DFT results

HSE06 with spin–orbit coupling predicts that the junction between In0.125Al0.0625Ga0.8125As0.75Sb0.25 and InxGa1−xAs (x = 0.375), (001) orientation, at the in-plane lattice constant of In0.375Ga0.625As has a conduction band discontinuity ΔEc (positive if higher in In0.375Ga0.625As) of -0.269 eV, a valence band discontinuity ΔEv (positive if higher in In0.125Al0.0625Ga0.8125As0.75Sb0.25) of 0.229 eV, a calculated band gap of In0.125Al0.0625Ga0.8125As0.75Sb0.25 of 0.782 eV and a calculated band gap of In0.375Ga0.625As of 0.743 eV.

HSE06 with spin–orbit coupling predicts that AlAs0.625P0.375/GaAs0.5625P0.4375 on GaAs(110) has a conduction band discontinuity ΔEc (positive if higher in GaAs0.5625P0.4375) of 0.161 eV, a valence band discontinuity ΔEv (positive if higher in AlAs0.625P0.375) of -0.556 eV, a calculated band gap of AlAs0.625P0.375 of 1.986 eV and a calculated band gap of GaAs0.5625P0.4375 of 1.591 eV.

HSE06 with spin–orbit coupling gives the junction between InxGa1−xP (x = 0.4375) and AlxGa1−xAs (x = 0.5), (001) orientation, at the in-plane lattice constant of GaAs a conduction band discontinuity ΔEc (positive if higher in Al0.5Ga0.5As) of 0.187 eV, a valence band discontinuity ΔEv (positive if higher in In0.4375Ga0.5625P) of -0.185 eV, a calculated band gap of In0.4375Ga0.5625P of 1.95 eV and a calculated band gap of Al0.5Ga0.5As of 1.96 eV.

a dielectric-dependent hybrid with spin–orbit coupling gives the junction between LaAlxSc1−xO3 (x = 0.25) and BaxCa1−xHfO3 (x = 0.5), (001) orientation, at the in-plane lattice constant of Ba0.5Ca0.5HfO3 (remark: this method failed a lab check: barrier for electrons) a conduction band discontinuity ΔEc (positive if higher in Ba0.5Ca0.5HfO3) of -0.734 eV.

HSE06 with spin–orbit coupling predicts that the junction between InxGa1−xAs (x = 0.5625) and In0.375Al0.625As0.875Sb0.125, (001) orientation, at the in-plane lattice constant of InP has a conduction band discontinuity ΔEc (positive if higher in In0.375Al0.625As0.875Sb0.125) of 0.677 eV, a valence band discontinuity ΔEv (positive if higher in In0.5625Ga0.4375As) of 0.119 eV, a calculated band gap of In0.5625Ga0.4375As of 0.601 eV and a calculated band gap of In0.375Al0.625As0.875Sb0.125 of 1.40 eV.

HSE06 with spin–orbit coupling predicts that the junction between Si1−xSnx (x = 0.03125) and Si1−xGex (x = 0.5625), (001) orientation, at the in-plane lattice constant of Si has a conduction band discontinuity ΔEc (positive if higher in Si0.4375Ge0.5625) of 0.209 eV, a valence band discontinuity ΔEv (positive if higher in Si0.96875Sn0.03125) of -0.447 eV, a calculated band gap of Si0.96875Sn0.03125 of 0.971 eV and a calculated band gap of Si0.4375Ge0.5625 of 0.733 eV.

HSE06 with spin–orbit coupling predicts that the junction between Si1−xGex (x = 0.125) and Ge, (001) orientation, at the in-plane lattice constant of Si has a conduction band discontinuity ΔEc (positive if higher in Ge) of 0.361 eV, a valence band discontinuity ΔEv (positive if higher in Si0.875Ge0.125) of -0.928 eV, a calculated band gap of Si0.875Ge0.125 of 1.02 eV and a calculated band gap of Ge of 0.455 eV.

HSE06 with spin–orbit coupling predicts that Al0.125Ga0.875As/AlAs0.375P0.625 on GaAs(001) has a conduction band discontinuity ΔEc (positive if higher in AlAs0.375P0.625) of -0.253 eV, a valence band discontinuity ΔEv (positive if higher in Al0.125Ga0.875As) of 0.709 eV, a calculated band gap of Al0.125Ga0.875As of 1.44 eV and a calculated band gap of AlAs0.375P0.625 of 1.90 eV.

HSE06 with spin–orbit coupling predicts that the junction between AlxGa1−xP (x = 0.5625) and Al0.1875Ga0.8125As0.1875P0.8125, (001) orientation, at the in-plane lattice constant of GaP has a conduction band discontinuity ΔEc (positive if higher in Al0.1875Ga0.8125As0.1875P0.8125) of 0.233 eV, a valence band discontinuity ΔEv (positive if higher in Al0.5625Ga0.4375P) of -0.383 eV, a calculated band gap of Al0.5625Ga0.4375P of 2.211 eV and a calculated band gap of Al0.1875Ga0.8125As0.1875P0.8125 of 2.062 eV.

HSE06 with spin–orbit coupling predicts that InAs0.5P0.5/In0.0625Al0.3125Ga0.625As on InP(001) has a conduction band discontinuity ΔEc (positive if higher in In0.0625Al0.3125Ga0.625As) of 0.385 eV, a valence band discontinuity ΔEv (positive if higher in InAs0.5P0.5) of -0.112 eV, a calculated band gap of InAs0.5P0.5 of 0.834 eV and a calculated band gap of In0.0625Al0.3125Ga0.625As of 1.11 eV.

a dielectric-dependent hybrid with spin–orbit coupling predicts that β-In0.5Ga1.5O3/β-Al0.25Ga1.75O3 on β-In0.25Ga1.75O3(010) has a conduction band discontinuity ΔEc (positive if higher in β-Al0.25Ga1.75O3) of 0.629 eV, a calculated band gap of β-In0.5Ga1.5O3 of 4.45 eV and a calculated band gap of β-Al0.25Ga1.75O3 of 5.05 eV.

HSE06 with spin–orbit coupling predicts that the junction between ZnO and CdxZn1−xO (x = 0.1875), (0001) orientation, at the in-plane lattice constant of Cd0.25Zn0.75O has a conduction band discontinuity ΔEc (positive if higher in Cd0.1875Zn0.8125O) of -0.382 eV, a calculated band gap of ZnO of 2.47 eV and a calculated band gap of Cd0.1875Zn0.8125O of 1.97 eV.

a dielectric-dependent hybrid with spin–orbit coupling predicts that the junction between β-AlxIn1−xGaO3 (x = 0.75) and β-Ga2O3, (010) orientation, at the in-plane lattice constant of β-AlGaO3 has a conduction band discontinuity ΔEc (positive if higher in β-Ga2O3) of -0.515 eV, a calculated band gap of β-Al0.75In0.25GaO3 of 5.665 eV and a calculated band gap of β-Ga2O3 of 5.234 eV.

HSE06 with spin–orbit coupling predicts that the junction between InxGa1−xAs (x = 0.0625) and Al0.1875Ga0.8125As0.75Sb0.25, (001) orientation, at the in-plane lattice constant of GaAs has a conduction band discontinuity ΔEc (positive if higher in Al0.1875Ga0.8125As0.75Sb0.25) of 0.258 eV, a valence band discontinuity ΔEv (positive if higher in In0.0625Ga0.9375As) of -0.259 eV, a calculated band gap of In0.0625Ga0.9375As of 1.19 eV and a calculated band gap of Al0.1875Ga0.8125As0.75Sb0.25 of 1.19 eV.

HSE06 with spin–orbit coupling gives the junction between CdSe and MgTe, (001) orientation, at the in-plane lattice constant of MgS0.25Te0.75 a conduction band discontinuity ΔEc (positive if higher in MgTe) of 1.83 eV, a valence band discontinuity ΔEv (positive if higher in CdSe) of -0.0966 eV, a calculated band gap of CdSe of 1.29 eV and a calculated band gap of MgTe of 3.02 eV.

HSE06 with spin–orbit coupling predicts that the junction between Hg0.125Zn0.875Se0.3125Te0.6875 and In0.8125Al0.1875P0.6875Sb0.3125, (110) orientation, at the in-plane lattice constant of InP (remark: this method failed a lab check: barrier for electrons) has a conduction band discontinuity ΔEc (positive if higher in In0.8125Al0.1875P0.6875Sb0.3125) of -0.224 eV.